Calculated properties

Nb4Se in P4_2/m by r2SCAN+rVV10 => unit-cell volume (Z = 4) 368.4 Å³
RbAg3Br4 in Pm-3m by PET-OMAD-S (machine-learned potential) => unit-cell volume (Z = 1) 213.6 Å³
WMoRuNi in Pmm2 by r2SCAN meta-GGA => unit-cell volume 55.54 Å³, number of formula units Z 1, volume per atom 13.89 Å³
CsBrF6 in R-3m by SG4 => unit-cell volume (hexagonal axes) 488.2 Å³, number of atoms in the cell 24